Calculated properties

Task: estimate the PBEsol+DMFT result for Hf₄Zr₄MoW₃Ir₄ (P-43m).
Answer: electronic specific-heat coefficient γ 33.18 mJ/(mol K²)

Task: estimate the PBEsol+DMFT result for Ru2Co3Pd2 (C2/m) (on the lattice of Fe2Co3Pd2).
Answer: electronic specific-heat coefficient γ 56.133 mJ/(mol K²)

Q: What does PBEsol+DMFT give for Ti4Ag3Au3 (Cmmm)?
A: The electronic specific-heat coefficient γ is 49.26 mJ/(mol K²).

Task: estimate the PBEsol+DMFT result for MnFeAgAl3 (I4/mmm).
Answer: electronic specific-heat coefficient γ 83.22 mJ/(mol K²)

Task: estimate the PBEsol+DMFT result for BaFe2PAs (I4mm) (+1.5% uniaxial strain along [100]).
Answer: electronic specific-heat coefficient γ 9.725 mJ/(mol K²)

Q: What does PBEsol+DMFT give for Mo₃Co₃Pt (R3m) (under 8 GPa pressure)?
A: The electronic specific-heat coefficient γ is 33.222 mJ/(mol K²).

Task: estimate the PBEsol+DMFT result for a (110) film of Ti5In4 (about 7 Å thick, with Sn for the outermost In).
Answer: electronic specific-heat coefficient γ 33.309 mJ/(mol K²)

Task: estimate the PBEsol+DMFT result for Ti₃AuN (Pm-3m) ((001) biaxial strain, ε∥ = +3%, ε⊥ = 0).
Answer: electronic specific-heat coefficient γ 23.060 mJ/(mol K²)

Q: What does PBEsol+DMFT give for LiRuSb₂O₆ (R3) (lattice parameters set to LiRuBi₂O₆ values)?
A: The electronic specific-heat coefficient γ is 11.61 mJ/(mol K²).

Task: estimate the PBEsol+DMFT result for FeIr3 (P4/mmm) (+0.75% biaxial strain in the (001) plane).
Answer: electronic specific-heat coefficient γ 14.916 mJ/(mol K²)

Q: What does PBEsol+DMFT give for Co₆Zn₃SiGe₂ (Cmmm)?
A: The electronic specific-heat coefficient γ is 23.74 mJ/(mol K²).

Q: What does PBEsol+DMFT give for Zr₂FeSi₃ (P6₃/mmc)?
A: The electronic specific-heat coefficient γ is 11.820 mJ/(mol K²).

Task: estimate the PBEsol+DMFT result for Sc₄CoCu₃ (P4/mmm) ((001) biaxial strain, ε∥ = -3.6%, ε⊥ = 0).
Answer: electronic specific-heat coefficient γ 16.072 mJ/(mol K²)

Q: What does PBEsol+DMFT give for TiTaNiAu (P4mm)?
A: The electronic specific-heat coefficient γ is 5.184 mJ/(mol K²).

Task: estimate the PBEsol+DMFT result for Ti₆IrCu (I4/mmm).
Answer: electronic specific-heat coefficient γ 26.336 mJ/(mol K²)

Task: estimate the PBEsol+DMFT result for CaCoGe (P4/nmm) (under 6 GPa pressure).
Answer: electronic specific-heat coefficient γ 5.676 mJ/(mol K²)